Calculations on GdRuO4 (#15) with r²SCAN and HSE06 yield an ε_inf of 5.87, a vibrational part of the static dielectric constant of 13.0, an index of refraction (n) of 2.42, a refractive index anisotropy (Δn) of 0.419, an electronic zero-frequency reflectivity R(0) of 0.173 and an electronic polarizability α_e of 10.9 Å³ per formula unit.

Calculations on Ti2V4O9 (#165) with DFT-HSE06 yield an ε_inf of 9.17, an index of refraction (n) of 3.03, a refractive index anisotropy (Δn) of 1.115, an electronic zero-frequency reflectivity R(0) of 0.254 and an electronic polarizability α_e of 27.0 Å³ per formula unit.

Calculations on AgGaSnTe4 (#82) with r²SCAN and r²SCAN+rVV10 yield an ε_inf of 10.5, a vibrational part of the static dielectric constant of 2.50, an index of refraction (n) of 3.24, a refractive index anisotropy (Δn) of 0.068, an electronic zero-frequency reflectivity R(0) of 0.280 and an electronic polarizability α_e of 41.7 Å³ per formula unit.

With DFT-HSE06, we obtain for Ho2(C2O4)(HPO3)2·4H2O (#2) an ε_inf of 2.52, an index of refraction (n) of 1.59, a refractive index anisotropy (Δn) of 0.083, an electronic zero-frequency reflectivity R(0) of 0.052 and an electronic polarizability α_e of 24.7 Å³ per formula unit.